Simulation summary

We ran r2SCAN+U+rVV10 on MnCs$_{2}$Br$_{4}$ (space group Pnma) and found that its Mn-site V$_{zz}$ is 0.84 ×10²¹ V/m², its EFG asymmetry parameter η at the Mn site is 0.76, its size of the Mn NMR quadrupolar coupling C$_{Q}$ is 6.71 MHz and its frequency of the uppermost Mn NQR line is 1.85 MHz.

We ran r2SCAN on Ga$_{5}$In$_{2}$ (space group C2/m) and found that its occupation n_5s per In atom is 1.2, its occupied In 5s band center relative to the Fermi level is -4.49 eV, its occupation n_5p per In atom is 1.5, its occupied In 5p band center relative to the Fermi level is -3.82 eV, its occupation n_4s per Ga atom is 1.1 and its occupied Ga 4s band center relative to the Fermi level is -6.11 eV.

When MnPt3 (space group P63/mmc) is calculated with r2SCAN (remark: metallic, and in good metals electrons carry most of the heat), the B/G is 3.00, the longitudinal sound velocity is 4.24 km s⁻¹, the v$_{t}$ is 2.04 km s⁻¹, the average elastic wave velocity v$_{m}$ is 2.29 km s⁻¹, the θ$_{Debye}$ is 276 K and the κ$_{min}$ is 0.76 W m⁻¹ K⁻¹.

When GaO (space group Pbca) is calculated with r2SCAN, the calculated density is 4.97 g/cc, the energy relative to the most stable decomposition products is -30 meV atom⁻¹ and the cohesive energy is 4.61 eV/atom.

When Pt$_\text{i}$ in PtS (space group P4$_{2}$/mmc) is calculated with r2SCAN with HSE06 band edges (remark: further charges may be stable), the zero-phonon line energy E$_{ZPL}$ for capture of a hole by the defect with charge 0 is 1.06 eV, the d$_{FC}$ (hole capture, initial charge state 0) is 0.06 eV, the emission peak energy for radiative hole capture in charge state 0 is 1.01 eV and the 300 K emission peak width (FWHM) for capture of a VBM hole by the 0 charge state is 0.13 eV.

When S$_\text{O}$ in non-crystalline O-Ta (28.6 at.% Ta, balance O) (site-to-site average) is calculated with r2SCAN (remark: the same calculation in HSE06 failed its lab check; a learned potential made the glass), the (2+/+) CTL above the VBM is 1.87 eV, the (+/0) CTL above the VBM is 1.17 eV, the acceptor ionization energy (0/−) is 3.67 eV and the (2+/0) CTL above the VBM is 1.52 eV.

When non-crystalline InSnO$_{x}$ (In:Sn = 78:22) is calculated with r2SCAN+rVV10 (remark: a learned potential made the glass; this method failed its lab check; its conductivities tend to be low), the Allen–Feldman (AF) thermal conductivity at T = 300 K is 0.756 W m⁻¹ K⁻¹ and the 300 K thermal diffusivity is 0.311 mm²/s.

When I$_\text{O}$ in K$_{2}$Rb$_{2}$OI$_{2}$ (space group I4/mmm) is calculated with HSE06 (remark: further charges may be stable), the (+/0) CTL above the VBM is 2.30 eV and the donor ionization energy (+/0) is 0.14 eV.

When Ba$_{4}$Ge$_{3}$O$_{10}$ (space group I4/mmm) (+1.5% strain along [110], no Poisson relaxation) is calculated with r2SCAN (remark: without LO-TO splitting), the top zone-centre optical mode is 599 cm-1.

We ran HSE06 on Y4Hf3ZrAs4 (space group C2/m) and found that its mean density of states in a window of roughly ±0.4 eV centred on E$_{F}$ is 0.708 states/eV per atom.

When positive charge carriers (holes) in CdCu$_{2}$SiSe$_{4}$ (space group I$\bar{4}$2m) is calculated with r2SCAN + SOC (remark: The undoped crystal's own electrons and holes change the coefficient by 10 μV/K or more up to 10¹⁹ per cm³ at 900 K, and the second set's often at heavier doping and lower temperature too. Those values hang on the gap, and on giving electrons and holes the same relaxation time. r2SCAN usually makes a gap too narrow. HSE06 gives these bands a gap of 1.45 eV), the thermopower S with 1e+18 carriers/cm³ at 300 K is 563 μV K⁻¹, the thermopower S with 1e+19 carriers/cm³ at 300 K is 368 μV K⁻¹, the thermopower S with 1e+20 carriers/cm³ at 300 K is 194 μV K⁻¹ and the thermopower S with 1e+21 carriers/cm³ at 300 K is 81 μV K⁻¹.

We ran r2SCAN + SOC on electrons in CaGeO3 (space group C2/c) and found that its thermopower S with 1e+18 carriers/cm³ at 600 K is -480 μV K⁻¹, its thermopower S with 1e+19 carriers/cm³ at 600 K is -285 μV K⁻¹ and its thermopower S with 1e+20 carriers/cm³ at 600 K is -115 μV K⁻¹.

When Cu$_{5}$Te$_{6}$ (space group C2/m) is calculated with r2SCAN, the ε$_{1}$ at 633 nm is -12 and the imaginary permittivity ε″ at 633 nm is 5.2.

When K$_{3}$PO$_{3}$S (space group R3c) is calculated with r2SCAN, the bulk elastic modulus is 31 GPa.

We ran PBEsol on Ga$_{3}$CoTi$_{2}$ (space group P6$_{3}$/mmc) and found that its bulk elastic modulus is 149 GPa.

We ran r2SCAN with HSE06 band edges on Mg vacancy in Mg2Mo3O8 (space group P63mc) (site 2b at 1/3 2/3 0, in the growth that favours it most) and found that its energy of defect formation with the Fermi level at the gap centre is 2.25 eV.

When Ag$_{2}$P$_{2}$O$_{7}$ (space group C2/m) is calculated with r2SCAN, the a is 7.212 Å, the b lattice parameter is 8.964 Å, the lattice constant c is 4.547 Å, the calculated density is 4.640 g/cc, the mean nearest-neighbour (NN) spacing is 1.639 Å and the β (conventional cell) is 108.4 °.

We ran r2SCAN on SnAl$_{2}$Ti$_{3}$ (space group Cmmm) and found that its PDOS(E$_{F}$) of titanium 3d orbitals per eV per atom of Ti is 0.89, its PDOS(E$_{F}$) of aluminum 3p orbitals per eV per atom of Al is 0.10, its PDOS(E$_{F}$) of tin 5s orbitals per eV per atom of Sn is 0.005 and its PDOS(E$_{F}$) of tin 5p orbitals per eV per atom of Sn is 0.094.

When In$_{2}$BaAs$_{2}$ (space group P6$_{3}$/mmc) is calculated with r2SCAN+rVV10, the Bader partial charge averaged over Ba sites is 1.30 e, the Bader partial charge averaged over In sites is 0.56 e and the Bader partial charge averaged over As sites is -1.21 e.

We ran LDA on BiIn (space group P2$_{1}$/m) and found that its mean density of states in a window of roughly ±0.4 eV centred on E$_{F}$ is 0.506 states/eV per atom.

We ran r2SCAN on ZnPd$_{2}$Mn (space group Pmmm) and found that its shear modulus is 62.2 GPa, its Young's modulus E is 164 GPa, its ν is 0.32, its calculated density is 9.63 g/cc, its bulk modulus −V(∂P/∂V) is 150 GPa and its universal anisotropy is 0.93.

When ordered Cd$_{0.5}$Zn$_{0.5}$GeSb$_{0.5}$P$_{1.5}$ (space group P1) (P = 8 GPa) is calculated with r2SCAN, the a is 5.545 Å, the b lattice parameter is 5.623 Å, the lattice constant c is 6.632 Å, the calculated density is 5.300 g/cc, the mean nearest-neighbour (NN) spacing is 2.336 Å and the Ge-site bond length averaged over the 4 nearest neighbours is 2.353 Å.

When TiIn$_{3}$Mg$_{2}$S$_{8}$ (space group R$\bar{3}$m) is calculated with r2SCAN, the single-crystal elastic constant C11 is 123 GPa, the single-crystal elastic constant C12 is 57.2 GPa, the single-crystal elastic constant C13 is 47.6 GPa, the single-crystal elastic constant C33 is 122 GPa, the single-crystal elastic constant C44 is 21.8 GPa and the single-crystal elastic constant C14 is 10.7 GPa.

When BiInCa$_{4}$ (space group P4/mmm) is calculated with r2SCAN, the opaque-surface solar absorptance α$_{sol}$ is 63 %, the luminous transmittance T$_{lum}$ for a 10 nm thin film is 38 %, the hyperbolic window width is 0.00 eV and the average interband ε₂ between 800 and 2500 nm is 7.6.